| Compound | Symmetry | Functional | Remark | ω_max(Γ) [cm-1] |
|---|---|---|---|---|
| BaSb2Xe5F22 | Fmmm, #69 | r²SCAN | without LO-TO splitting | 652 |